Computed values

Task: estimate the PET-OMat-S+D3(BJ) (machine-learned potential) result for C<sub>5</sub>H<sub>8</sub>Cl<sub>8</sub>Nb<sub>2</sub>O<sub>5</sub> [P2<sub>1</sub>/c].
Answer: unit cell volume (Z = 4) 1812 Å³

Task: estimate the HSEsol result for CdGa<sub>2</sub>Te<sub>4</sub> (cadmium gallium telluride) [I-42m].
Answer: unit cell volume 436.2 Å³, number of formula units Z 2 and volume per atom 31.16 Å³

Q: What does DFT-r2SCAN give for Sr3Sc2Ge3O12 [Ia-3d]?
A: The unit cell volume is 2102 Å³, the number of formula units Z is 8 and the volume per atom is 13.14 Å³.

Task: estimate the DFT-HSE06 result for BaGeH<sub>3</sub> [C2/m].
Answer: unit cell volume 386.6 Å³ and number of formula units Z 4

Q: What does r²SCAN+rVV10 give for 1T-palladium diselenide?
A: The unit cell volume is 59.64 Å³ and the number of formula units Z is 1.

Q: What does DFT-PBE give for Ba5(BO3)3F [Pnma]?
A: The unit cell volume (Z = 4) is 1202 Å³.

Task: estimate the PET-OMat-S (machine-learned potential) result for K<sub>2</sub>VI<sub>3</sub>F [Immm].
Answer: unit cell volume 470.1 Å³ and number of formula units Z 2

Q: What does DFT-r2SCAN give for CdHg<sub>3</sub>STe<sub>3</sub> [Amm2]?
A: The unit cell volume is 527.3 Å³ and the number of formula units Z is 2.

Task: estimate the PET-MAD-S 1.6 (machine-learned potential) result for LaScSe<sub>2</sub> [R3m].
Answer: unit cell volume (hexagonal axes) 294.3 Å³ and number of formula units Z 3

Task: estimate the DFT-r2SCAN result for Nb<sub>5</sub>Si<sub>3</sub>P [P6<sub>3</sub>/mcm].
Answer: unit cell volume (18 atoms) 280.6 Å³ and volume per atom 15.59 Å³

Q: What does PET-OMAD-S (machine-learned potential) give for YCu<sub>2</sub>Si<sub>2</sub> [I4/mmm]?
A: The unit cell volume is 152.6 Å³ and the number of atoms in the cell is 10.

Task: estimate the DFT-r2SCAN result for Ag<sub>2</sub>Zn<sub>3</sub>Ga<sub>2</sub> [C2/m].
Answer: unit cell volume 225.9 Å³ and number of atoms in the cell 14

Task: estimate the DFT-PBEsol result for D022 TaAl3 [I4/mmm].
Answer: unit cell volume (Z = 2) 124.6 Å³ and volume per atom 15.58 Å³

Task: estimate the SCAN+rVV10 result for beta-mercuric sulfide [F-43m].
Answer: unit cell volume 203.7 Å³ and number of formula units Z 4

Q: What does SevenNet-0 (machine-learned potential) give for HgZnSTe [P3m1]?
A: The unit cell volume is 112.9 Å³ and the number of formula units Z is 1.

Q: What does PET-MAD-S 1.6 (machine-learned potential) give for CuGe<sub>2</sub>SSe<sub>2</sub> [P3m1]?
A: The unit cell volume (12 atoms) is 229.9 Å³.

Task: estimate the BEEF-vdW result for SiBr<sub>2</sub>Cl [C2/m].
Answer: unit cell volume (16 atoms) 579.6 Å³ and volume per atom 36.22 Å³

Q: What does r²SCAN+rVV10 give for YGaS3 [Ama2]?
A: The unit cell volume is 506.4 Å³ and the number of formula units Z is 4.

Task: estimate the DFT-r2SCAN result for Y<sub>2</sub>GeS [I-42d].
Answer: unit cell volume 506.1 Å³ and number of formula units Z 4

Q: What does DFT-r2SCAN give for IrPd<sub>2</sub>Zn<sub>8</sub> [Immm]?
A: The unit cell volume is 314.2 Å³, the number of atoms in the cell is 22 and the volume per atom is 14.28 Å³.

Task: estimate the DFT-PBEsol result for ScAl<sub>3</sub>N<sub>4</sub> [Pm].
Answer: unit cell volume 90.53 Å³ and number of formula units Z 1

Task: estimate the DFT-r2SCAN result for Rb<sub>3</sub>Au<sub>4</sub>In [R3m].
Answer: unit cell volume (hexagonal axes, Z = 3) 800.9 Å³ and volume per atom 33.37 Å³

Q: What does r²SCAN0 give for R-phase BFO?
A: The unit cell volume (hexagonal axes) is 371.7 Å³, the number of formula units Z is 6 and the volume per atom is 12.39 Å³.

Task: estimate the HSE06+D3 result for orthorhombic neodymium sesquisulfide.
Answer: unit cell volume 454.0 Å³ and number of formula units Z 4

Q: What does DFT (LDA) give for Au2Sn [I4/mmm]?
A: The unit cell volume (6 atoms) is 113.2 Å³.

Q: What does DFT-r2SCAN give for TiPS [Immm]?
A: The unit cell volume is 185.4 Å³ and the number of formula units Z is 4.

Q: What does PBE+U give for dreyerite (bismuth orthovanadate)?
A: The unit cell volume (Z = 4) is 355.0 Å³.

Task: estimate the DFT-PBEsol result for Zr<sub>3</sub>TiO<sub>8</sub> [Amm2].
Answer: unit cell volume (24 atoms) 258.9 Å³ and volume per atom 10.79 Å³

Task: estimate the DFT-PBEsol result for CsCl-type cadmium(II) oxide.
Answer: unit cell volume 24.16 Å³ and number of atoms in the cell 2

Q: What does DFT-HSE06 give for BiInSe<sub>3</sub> [R3m]?
A: The unit cell volume (hexagonal axes) is 440.1 Å³ and the number of atoms in the cell is 15.

Task: estimate the DFT-r2SCAN result for cubic Rb<sub>3</sub>Bi [Fm-3m].
Answer: unit cell volume (Z = 4) 729.1 Å³ and volume per atom 45.57 Å³

Task: estimate the DFT-r2SCAN result for Mg<sub>2</sub>PtZn [Fm-3m].
Answer: unit cell volume (Z = 4) 257.3 Å³